- m-zirconium oxide, (Si_Zr + Ti_Zr) complex: HSE06 hybrid DFT (remark: some electrons of Si_Zr–Ti_Zr(-3) may be the host's own; some electrons of Si_Zr(-2) may be the host's own) E_b (Si_Zr^{2-} + Ti_Zr^{1-} → (Si_Zr-Ti_Zr)^{3-}, positive = bound) -0.06 eV
- Ni3Sb in Pmmn, #59: revTPSS magnetic moment 0.00 μB/atom
- Sr3CoN3 in P63/m: r2SCAN meta-GGA incompressibility 62 GPa
- Pnma NiSi(011) on top of Fm-3m Na2S(111): r²SCAN+rVV10 (remark: this method failed a lab check: work of separation) ideal work of separation (W_sep) 0.72 J m-2
- BiYBr6 in C2, #5: r²SCAN+rVV10 E_exf per unit area 10.4 meV Å⁻², layer exfoliation energy (ΔE_exf) 57 meV atom⁻¹, monolayer ionization potential 7.51 eV
- Fe2Sr3Ge3O12 in Ia-3d, #230: r²SCAN+U B/G 1.89, speed of longitudinal sound waves 6.70 km/s, transverse sound velocity 3.73 km/s, average sound velocity 4.15 km/s, characteristic Debye temperature Θ 531 K, minimum lattice thermal conductivity 1.5 W/m-K
- MnLiF4 in I41md, #109: r²SCAN+U (remark: not an altermagnet) transport spin polarization for the optimal current direction 0.00 %, largest altermagnetic band splitting 0.00 eV, mean altermagnetic band splitting 0.000 eV
- Y3Mg3CuAuGa in P-6: r2SCAN meta-GGA unscreened free-electron (Drude) plasma energy 3.50 eV, lowest bare plasma energy over all polarisations 2.19 eV, ħω of the lowest plasmon 12.38 eV, negative of the ratio of the real to the imaginary part of the permittivity at 633 nm 0.33, opaque-surface solar absorptance α_sol 37 %, luminous transmittance of a 10 nm thick film 26 %
- ordered W1.5Mo1.5B2 in Amm2, #38: r2SCAN meta-GGA absorption cross section per unit volume of a small sphere in water from 400 to 700 nm 15 μm²/μm³, absorption cross section per unit volume of a small sphere in water from 700 to 1350 nm 3.3 μm²/μm³
- Fm-3m HfN(100) on top of Fm-3m Co(100): r²SCAN+rVV10 ideal work of separation (W_sep) 3.14 J m-2, minimum interfacial distance 2.19 Å, interfacial contact potential -2.04 eV
- IrTe5 in C2/m, #12, (010) facet, 10.2 Å slab: HSE06 hybrid DFT work function Φ 4.90 eV
- C2H2BrN3Zn in P21/c, #14: r²SCAN+rVV10 magnitude of C_Q(Br) 179 MHz, highest Br NQR frequency 89.3 MHz
- AlNiTa in Imma, #74: r2SCAN meta-GGA width of the photon-energy range with hyperbolic dispersion 0.00 eV, interband ε_2 averaged over 800–2500 nm 42
- C13H14O3S in P-1, #2: r²SCAN+rVV10 shifted to the HSE06 gap long-wavelength index of refraction 1.75, ε_∞ 3.08, refractive index n (λ = 589 nm) 1.80, static electronic birefringence 0.298, birefringence value (Δn) at λ = 589 nm 0.347, V_d 23
- TlBa2O7H7 in C2/c, #15, positive charge carriers (holes): HSE06 + SOC (remark: The holes are so heavy that they may hop rather than move in bands, which the calculation assumes) thermopower at 900 K for a doping level of 1e+18 cm⁻³ 785 μV/K, thermopower at 900 K for a doping level of 1e+19 cm⁻³ 586 μV/K, thermopower at 900 K for a doping level of 1e+20 cm⁻³ 388 μV/K, thermopower at 900 K for a doping level of 1e+21 cm⁻³ 186 μV/K
- RuZn8Mg31O40 in P4/m, #83: r2SCAN meta-GGA mean atomic volume 9.4 Å3/atom
- NbMnCu6Se8 in F-43m, #216: r2SCAN meta-GGA incompressibility 37 GPa
- Cs3InI4 in Cmmm: r²SCAN+rVV10 enthalpy of formation -1.42 eV per atom
- AuTa2 in Fmmm, #69: r2SCAN meta-GGA (remark: without LO-TO splitting) highest phonon wavenumber at q = 0 (without LO–TO splitting) 181 1/cm
- NaYSe2 in R-3m: r²SCAN+rVV10 incompressibility 44 GPa
- wurtzite-stannite HgCu2SiS4: r²SCANh theoretical band gap E_g 1.45 eV
- InRh2Nb2Sb in I-42d, #122: r²SCAN shifted to the HSE06 gap refractive index perpendicular to the c axis at 589 nm 6.41, refractive index n_c at 589 nm 6.24
- BaGeSi3O9 in P-6c2, #188, F_O center, 12l site at (0.1, 0.43, 0.11): r²SCAN with HSE06 band edges (1+/1-) charge transition level above the VBM 4.74 eV, (1+/1-) charge transition level below the CBM 1.26 eV
- ordered Mg0.75Zn0.25Te in P-43m, #215, (111) plane strained biaxially by +4.5%: AM05 lowest optical-branch frequency at the BZ center (negative for an imaginary mode) 58.23 1/cm, average ε_∞ 6.293, long-wavelength index of refraction (isotropic average) 2.509